Computed values

Nb2In (space group I4/mmm) was studied in r²SCAN, where its cell volume per atom equals 19 Å3/atom.